DFT results

Formula; Symmetry; Case; Method; Remark; Result
Cu₂GaAlO₄; P3̄m1; Ga-on-Cu antisite defect; DFT-HSE06; further charges may be stable; "transition level above valence band (+2/+1) 0.41 eV; transition level below conduction band (+2/+1) 2.47 eV; transition level above valence band (+1/0) 1.20 eV; transition level below conduction band (+1/0) 1.68 eV"
TlAgTe; Pnma; F-on-Te substitution; r2SCAN+rVV10 with HSE06 band edges; -; "transition level above valence band (+1/-1) 0.51 eV; transition level below conduction band (+1/-1) 0.57 eV"
Ge(TeO3)2; P21/c; interstitial Te; DFT-HSE06; further charges may be stable; "transition level above valence band (0/-2) 4.93 eV; transition level below conduction band (0/-2) 0.45 eV"
inverse spinel Zn2SnO4; Imma; O vacancy, site 8h at 0 0.02 0.23; r2SCAN with HSE06 band edges; further charges may be stable; "transition level above valence band (+2/+1) 1.94 eV; transition level below conduction band (+2/+1) 0.88 eV; transition level above valence band (+1/0) 2.05 eV; transition level below conduction band (+1/0) 0.76 eV"
Ca₂B₆O₁₁; P2₁/c; vacancy on the O sublattice, 4e (0.07, 0.2, 0.15); DD-RSH-CAM; -; "transition level above valence band (+2/0) 5.80 eV; transition level below conduction band (+2/0) 4.16 eV"
β-Ga2O3; C2/m; Ca on Ga's site next to In on Ga's site; DFT-r2SCAN; -; transition level above valence band (0/-1) 0.19 eV
SnGeO4; Cmmm; Tm on Sn's site; r2SCAN with HSE06 band edges; "further charges may be stable; 4f levels left out"; "transition level above valence band (0/-1) 0.78 eV; transition level below conduction band (0/-1) 2.19 eV"
BaGeSiS₄; P2₁/m; vacancy on the Ba sublattice; DFT-HSE06; -; "transition level above valence band (0/-2) 1.54 eV; transition level below conduction band (0/-2) 1.86 eV"